Computed values

r²SCAN+rVV10 predicts that C12H12Br2Cl2CuN2 [P-1, No. 2] has a V_zz at the N nucleus of -5.34 ×10²¹ V/m², an EFG asymmetry parameter η at the N site of 0.14, an abs(C_Q) for N of 2.64 MHz, a highest N NQR frequency of 2.07 MHz, a V_zz at the Cu nucleus of -3.51 ×10²¹ V/m² and an EFG asymmetry parameter η at the Cu site of 0.13.

DFT-r2SCAN predicts that Sc6PdBi2 [P-62m, No. 189] has a V_zz at the Pd nucleus of 11.7 ×10²¹ V/m², an EFG asymmetry parameter η at the Pd site of 0.00, an abs(C_Q) for Pd of 187 MHz, a highest Pd NQR frequency of 56.1 MHz, a V_zz at the Bi nucleus of -2.01 ×10²¹ V/m² and an EFG asymmetry parameter η at the Bi site of 0.00.

r²SCAN+U+rVV10 predicts that CsMgTiI6 [C2, No. 5] has a V_zz at the Cs nucleus of -5.21 ×10²¹ V/m², an EFG asymmetry parameter η at the Cs site of 0.01, an abs(C_Q) for Cs of 0.432 MHz, a highest Cs NQR frequency of 0.093 MHz, a V_zz at the Mg nucleus of -0.08 ×10²¹ V/m² and an EFG asymmetry parameter η at the Mg site of 0.84.

r²SCAN+rVV10 gives TaNi2Se2S [P21/m, No. 11] a V_zz at the Ta nucleus of -16.3 ×10²¹ V/m², an EFG asymmetry parameter η at the Ta site of 0.16, an abs(C_Q) for Ta of 1253 MHz, a highest Ta NQR frequency of 268 MHz, a V_zz at the S nucleus of -7.46 ×10²¹ V/m² and an EFG asymmetry parameter η at the S site of 0.52.